DFT results

Within rev-vdW-DF2, monoclinic CdSnAsSb (space group Cm) is found to have a conventional cell volume (8 atoms) of 263.6 Å³ and a volume per atom of 32.95 Å³.
Within MACE-MPA-0 (machine-learned potential), tetragonal Na2MgSiSe4 (space group I-42m) is found to have a cell volume V (16 atoms) of 385.9 Å³.
Within PBEsol, orthorhombic LaNiAl2 (space group Cmmm) is found to have a conventional cell volume (16 atoms) of 317.4 Å³.
rhombohedral Ba9Y2Si6O24 (space group R-3) was studied in r²SCAN, where its unit cell volume (hexagonal axes) equals 1940 Å³ and its number of atoms in the cell equals 123.